Calculated properties

Ba2MgZrS5 in Cmc21 / r2SCAN+rVV10 / vibrational entropy at 50 K: 33.3 J/(mol K) / vibrational entropy at 100 K: 99.0 J/(mol K) / vibrational entropy at 200 K: 211.5 J/(mol K) / vibrational entropy at 298 K: 290.7 J/(mol K) / vibrational entropy at 600 K: 440.1 J/(mol K) / vibrational entropy at 1000 K: 553.5 J/(mol K)
Pd2Ni in I4/mmm, (100) surface, 4.1 Å film / PBEsol+DMFT / Sommerfeld coefficient γ: 30.78 mJ/(mol K²)
Ba2CaC6O6N6 in R-3 / r2SCAN meta-GGA / vibrational entropy at 50 K: 32 J/(mol K) / vibrational entropy at 100 K: 101 J/(mol K) / vibrational entropy at 200 K: 227 J/(mol K) / vibrational entropy at 298 K: 330 J/(mol K) / vibrational entropy at 600 K: 575 J/(mol K) / vibrational entropy at 1000 K: 802 J/(mol K)
GeSi<sub>7</sub>O<sub>16</sub> in P3<sub>1</sub>21 / r2SCAN meta-GGA / vibrational entropy at 50 K: 24 J/(mol K) / vibrational entropy at 100 K: 84 J/(mol K) / vibrational entropy at 200 K: 221 J/(mol K) / vibrational entropy at 298 K: 346 J/(mol K) / vibrational entropy at 600 K: 650 J/(mol K) / vibrational entropy at 1000 K: 922 J/(mol K)
MgHf<sub>2</sub>Pd<sub>9</sub> in P4/mmm / r2SCAN meta-GGA / hull distance: 0.0 meV/atom / cohesive energy (E<sub>coh</sub>): 5.05 eV/atom / density of states at the Fermi level: 0.41 per eV per atom / unrenormalised electronic heat capacity coefficient: 11.6 mJ/(mol K²) / density ρ: 11.86 g/cm³ / heat of formation with spin-orbit effects included: -0.766 eV/atom
Ti<sub>4</sub>In<sub>5</sub>Al<sub>2</sub> in P2/m / r2SCAN meta-GGA / hull distance: 56 meV/atom / cohesive energy (E<sub>coh</sub>): 3.71 eV/atom / density of states at the Fermi level: 0.43 per eV per atom / unrenormalised electronic heat capacity coefficient: 11.2 mJ/(mol K²) / density ρ: 6.47 g/cm³
Hf<sub>4</sub>CuN<sub>2</sub> in Cmcm / r2SCAN meta-GGA / hull distance: 0.0 meV/atom / cohesive energy (E<sub>coh</sub>): 6.79 eV/atom / density of states at the Fermi level: 0.36 per eV per atom / unrenormalised electronic heat capacity coefficient: 5.88 mJ/(mol K²) / density ρ: 13.06 g/cm³ / heat of formation with spin-orbit effects included: -1.232 eV/atom
GdNHBr in P63mc / r2SCAN+rVV10 / Cv (T = 50 K): 25.2 J/(mol K) / Cv (T = 100 K): 43.6 J/(mol K) / Cv (T = 200 K): 63.6 J/(mol K) / Cv (T = 298 K): 74.8 J/(mol K) / Cv (T = 600 K): 86.4 J/(mol K) / Cv (T = 1000 K): 91.2 J/(mol K)
glassy As<sub>6</sub>Se<sub>94</sub> (at.%) / r2SCAN+rVV10 (remark: a learned potential made the glass) / vibrational entropy at 300 K: 5.40 k_B per atom / zero-point energy: 24.2 meV/atom
kukharenkoite Ba<sub>2</sub>Ce(CO<sub>3</sub>)<sub>3</sub>F / r2SCAN+U / vibrational entropy at 50 K: 30 J/(mol K) / vibrational entropy at 100 K: 107 J/(mol K) / vibrational entropy at 200 K: 242 J/(mol K) / vibrational entropy at 298 K: 339 J/(mol K) / vibrational entropy at 600 K: 552 J/(mol K) / vibrational entropy at 1000 K: 734 J/(mol K)
Ag<sub>9</sub>In<sub>4</sub> with 7 of 36 Ag atoms replaced by Au and 5 of 16 In atoms by Ga / r2SCAN meta-GGA (remark: it fails the test of stability) / relative formation volume: -5.51 % / Δ<sub>f</sub>H: -0.0809 eV/atom / E(compound) − E(competing phases): 0.039 eV/atom
LaMgAuIn in F-43m / r2SCAN meta-GGA / hull distance: 98 meV/atom / cohesive energy (E<sub>coh</sub>): 3.47 eV/atom / density of states at the Fermi level: 0.37 per eV per atom / unrenormalised electronic heat capacity coefficient: 3.52 mJ/(mol K²) / density ρ: 8.03 g/cm³ / heat of formation with spin-orbit effects included: -0.609 eV/atom
MnMoSe4 in P-6m2 / r2SCAN+rVV10 / Cv (T = 50 K): 35.4 J/(mol K) / Cv (T = 100 K): 85.8 J/(mol K) / Cv (T = 200 K): 126.6 J/(mol K) / Cv (T = 298 K): 138.6 J/(mol K) / Cv (T = 600 K): 147.0 J/(mol K) / Cv (T = 1000 K): 148.8 J/(mol K)
cubic lead(II) fluoride (PbF2) / PET-OMAD-S (machine-learned potential) / orientation-averaged linear thermal expansion coefficient α<sub>L</sub>(300 K): 34.46 ppm/K / Gruneisen gamma at 300 K: 3.116 / C<sub>P</sub>(T = 300 K): 78.06 J/(mol K) / entropy at 298.15 K: 114.39 J/(mol K); vs measured: linear thermal expansion coefficient = 29 10⁻⁶/K (β, 300 K), Grüneisen parameter = 2.08 (fluorite, thermal expansion data), heat capacity = 17.75 cal/(mol K) (β, 298 K), standard entropy = 27.35 cal/(mol K) (β, 298 K)
CaCrNiP<sub>2</sub> in F222 / PBEsol+DMFT / Sommerfeld coefficient γ: 8.890 mJ/(mol K²)
Li<sub>4</sub>AgGaAl<sub>2</sub> in P-4m2 / r2SCAN meta-GGA / hull distance: 0.0 meV/atom / cohesive energy (E<sub>coh</sub>): 2.69 eV/atom / density of states at the Fermi level: 0.21 per eV per atom / unrenormalised electronic heat capacity coefficient: 3.92 mJ/(mol K²) / density ρ: 3.55 g/cm³
LaZn<sub>2</sub>AsN in Cmcm / r2SCAN meta-GGA / hull distance: 68 meV/atom / cohesive energy (E<sub>coh</sub>): 3.62 eV/atom / density of states at the Fermi level: 0.14 per eV per atom / unrenormalised electronic heat capacity coefficient: 1.65 mJ/(mol K²) / density ρ: 6.96 g/cm³
RbHB2P2O9 in P21/c / r2SCAN meta-GGA / Cv (T = 50 K): 40 J/(mol K) / Cv (T = 100 K): 80 J/(mol K) / Cv (T = 200 K): 148 J/(mol K) / Cv (T = 298 K): 202 J/(mol K) / Cv (T = 600 K): 297 J/(mol K) / Cv (T = 1000 K): 340 J/(mol K)
MgCN2 in Cmcm / r2SCAN+rVV10, harmonic / band-edge frequency ratio f<sub>upper</sub>/f<sub>lower</sub> of the first phononic bandgap calculated with r2SCAN (1 if no gap exists): 1.19 / vibrational zero-point energy at the r²SCAN level: 111.3 meV/atom / S<sub>vib</sub>(298 K, r2SCAN): 58.0 J/(mol K)
Ti<sub>6</sub>In<sub>2</sub>Ge in P-62m / r2SCAN meta-GGA / hull distance: 53 meV/atom / cohesive energy (E<sub>coh</sub>): 4.41 eV/atom / density of states at the Fermi level: 0.69 per eV per atom / unrenormalised electronic heat capacity coefficient: 14.67 mJ/(mol K²) / density ρ: 5.94 g/cm³
KPb2I5 in I4/mcm / r2SCAN+rVV10 / vibrational entropy at 50 K: 128.0 J/(mol K) / vibrational entropy at 100 K: 245.6 J/(mol K) / vibrational entropy at 200 K: 377.6 J/(mol K) / vibrational entropy at 298 K: 456.0 J/(mol K) / vibrational entropy at 600 K: 595.2 J/(mol K) / vibrational entropy at 1000 K: 696.8 J/(mol K)
Sc<sub>4</sub>Pt<sub>2</sub>Cu<sub>3</sub> in P-3m1 / r2SCAN meta-GGA / hull distance: 82 meV/atom / cohesive energy (E<sub>coh</sub>): 5.03 eV/atom / density of states at the Fermi level: 0.62 per eV per atom / unrenormalised electronic heat capacity coefficient: 13.14 mJ/(mol K²) / density ρ: 8.21 g/cm³ / heat of formation with spin-orbit effects included: -0.673 eV/atom
W<sub>4</sub>Mn<sub>5</sub>Cr<sub>3</sub>Ge<sub>2</sub>Si<sub>2</sub> in Fmm2 / PBEsol+DMFT / Sommerfeld coefficient γ: 49.63 mJ/(mol K²)
Zr2ScIr6Co3 in C2/m / PBEsol+DMFT / Sommerfeld coefficient γ: 55.78 mJ/(mol K²)